Calculated properties

crystal & symmetry & system & measured & theory & cell parameter a [Å] & b-axis length [Å] & cell length c [Å] & crystal density [g/cm3] & average nearest-neighbor distance ⟨dNN⟩ [Å] & distance from nickel to the closest atom in its first coordination shell [Å] \\
\hline
NiAl3 & Pmmm & -0.8% biaxial strain in the (001) plane & unstrained NiAl3 (Pnma): density 3.957 g/cm³ (X-ray) & r2SCAN meta-GGA & 2.761 & 3.598 & 5.527 & 4.224 & 2.613 & 2.606 \\